{"formula": "EuPt2", "sg": "Fd-3m", "xc": "MACE-MPA-0 (machine-learned potential)", "energy of formation [eV per atom]": -1.0}